Compound & Space group & Case & Functional & Result \\
\hline
hexagonal Cu1 Pt1 Ti1 & P6$_{3}$/mmc, no. 194 & at the lattice parameters of TiIrPt & OFR2 & calculated band gap 0.00 eV \\
monoclinic Ba1 Hf1 O8 Sb2 & C2/m, no. 12 & - & MACE-MPA-0 (machine-learned potential) & lowest optical phonon at the zone centre (negative if imaginary) -40.69 cm⁻¹ \\
tetragonal Cu2 Li1 S4 Sb1 & I$\bar{4}$2m, no. 121 & - & r²SCAN & hole mass (in the ab plane) 0.80 m_e; hole mass (along c) 0.95 m_e \\
cubic CmNi$_{2}$ & Fd$\bar{3}$m, no. 227 & - & HSE06 & net moment 0.00 μB/atom \\